Simulation summary

Formula  Symmetry  Case  Theory  Result
cerium diphosphide  Cc  -  r2SCAN  number of electrons in occupied 5d states per Ce atom 2.0; occupied Ce 5d band centre relative to the VBM -3.63 eV; number of electrons in occupied 4f states per Ce atom 1.2; occupied Ce 4f band centre relative to the VBM -0.43 eV; number of electrons in occupied 3p states per P atom 3.5; occupied P 3p band centre relative to the VBM -3.45 eV
GaBN<sub>2</sub>  P3m1  biaxially strained by -1% in the (0001) plane  SCAN  calculated E<sub>gap</sub> 3.50 eV
Co<sub>3</sub>Mn<sub>4</sub>  R-3  -  r2SCAN  volume per atom 11.9 A^3/atom
F-43m AlP(110) deposited on F-43m GaAs(110)  -  -  r2SCAN+rVV10  work of separation per unit area 1.96 J/m2; shortest interatomic distance across the interface 2.38 Å; interface dipole 0.00437 eV
SrY2S4  Cmcm  -  r2SCAN + spin-orbit coupling  S<sub>undoped</sub>(900 K) with DOS scattering -903 μV/K
CaCuSi4O10  P4/ncc  -  HSE06  calculated smallest direct band-gap energy E<sub>g</sub>,dir 5.36 eV
BiPd<sub>5</sub>Mg<sub>4</sub>  P4/mmm  -  r2SCAN  enthalpy of formation -0.60 eV atom⁻¹
SrPt2Al9  P6/mmm  -  r2SCAN  DOS near E<sub>F</sub> (about ±0.4 eV) 0.343 states/eV per atom